At the DFT-r2SCAN level, MoNa$_3$O$_4$F in No. 62 shows a number of electrons in occupied 4d states per Mo atom of 3.5, a DOS-weighted average of E − E$_{VBM}$ over occupied Mo 4d states of -3.11 eV, a number of electrons in occupied 2p states per O atom of 4.9, a DOS-weighted average of E − E$_{VBM}$ over occupied O 2p states of -1.37 eV, a number of electrons in occupied 2p states per F atom of 5.8 and a DOS-weighted average of E − E$_{VBM}$ over occupied F 2p states of -0.90 eV.
According to DFT-r2SCAN, IrRuFeSi in No. 216 has a number of electrons in occupied 3d states per Fe atom of 6.5, an occupied Fe 3d band center relative to the Fermi level of -4.41 eV, a number of electrons in occupied 4d states per Ru atom of 7.6, an occupied Ru 4d band center relative to the Fermi level of -3.49 eV, a number of electrons in occupied 5d states per Ir atom of 8.1 and an occupied Ir 5d band center relative to the Fermi level of -4.35 eV.
At the DFT-r2SCAN level, Au$_4$Cu$_3$Mg in No. 51 shows a number of electrons in occupied 3d states per Cu atom of 9.8, an occupied Cu 3d band center relative to the Fermi level of -2.49 eV, a number of electrons in occupied 5d states per Au atom of 9.8 and an occupied Au 5d band center relative to the Fermi level of -4.92 eV.
At the DFT-r2SCAN level, Au$_3$Mg$_5$Sr in No. 63 shows a number of electrons in occupied 5d states per Au atom of 9.8 and an occupied Au 5d band center relative to the Fermi level of -5.01 eV.
At the r2SCAN+rVV10 level, Ba$_8$As$_5$Se in No. 82 shows a number of electrons in occupied 4p states per Se atom of 5.4 and an occupied Se 4p band center relative to the Fermi level of -2.28 eV.
At the r2SCAN+rVV10 level, C$_{10}$H$_8$Cl$_2$O$_3$ in No. 9 shows a number of electrons in occupied 2p states per C atom of 2.6, a DOS-weighted average of E − E$_{VBM}$ over occupied C 2p states of -5.17 eV, a number of electrons in occupied 1s states per H atom of 0.6, a DOS-weighted average of E − E$_{VBM}$ over occupied H 1s states of -5.88 eV, a number of electrons in occupied 2p states per O atom of 4.5 and a DOS-weighted average of E − E$_{VBM}$ over occupied O 2p states of -4.41 eV.
At the DFT-r2SCAN level, LaSeO$_3$F in No. 14 shows a number of electrons in occupied 2p states per O atom of 4.8, a DOS-weighted average of E − E$_{VBM}$ over occupied O 2p states of -2.31 eV, a number of electrons in occupied 2p states per F atom of 5.5 and a DOS-weighted average of E − E$_{VBM}$ over occupied F 2p states of -3.04 eV.
At the r2SCAN+rVV10 level, Bi$_3$Ba in No. 221 shows a number of electrons in occupied 5p states per Ba atom of 6.0, an occupied Ba 5p band center relative to the Fermi level of -13.64 eV, a number of electrons in occupied 6s states per Bi atom of 1.9, an occupied Bi 6s band center relative to the Fermi level of -10.58 eV, a number of electrons in occupied 6p states per Bi atom of 3.5 and an occupied Bi 6p band center relative to the Fermi level of -2.23 eV.
According to DFT-r2SCAN, Al$_7$Rh$_4$La$_3$ in No. 12 has a number of electrons in occupied 5d states per La atom of 2.3, an occupied La 5d band center relative to the Fermi level of -2.57 eV, a number of electrons in occupied 4f states per La atom of 0.2, an occupied La 4f band center relative to the Fermi level of -1.76 eV, a number of electrons in occupied 4d states per Rh atom of 8.4 and an occupied Rh 4d band center relative to the Fermi level of -2.59 eV.
At the DFT-r2SCAN level, Cu$_4$HoBa$_2$O$_8$ in No. 65 shows a number of electrons in occupied 5p states per Ba atom of 5.9, an occupied Ba 5p band center relative to the Fermi level of -11.38 eV, a number of electrons in occupied 5d states per Ho atom of 1.2, an occupied Ho 5d band center relative to the Fermi level of -3.84 eV, a number of electrons in occupied 3d states per Cu atom of 9.2 and an occupied Cu 3d band center relative to the Fermi level of -2.87 eV.
At the r2SCAN+rVV10 level, C$_8$H$_{10}$Cl$_2$O$_2$Ru in No. 2 shows a number of electrons in occupied 2p states per O atom of 4.5, a DOS-weighted average of E − E$_{VBM}$ over occupied O 2p states of -4.65 eV, a number of electrons in occupied 3p states per Cl atom of 5.5 and a DOS-weighted average of E − E$_{VBM}$ over occupied Cl 3p states of -2.65 eV.
According to DFT-r2SCAN, Ag$_3$Ca$_5$ in No. 193 has a number of electrons in occupied 4d states per Ag atom of 9.9 and an occupied Ag 4d band center relative to the Fermi level of -5.09 eV.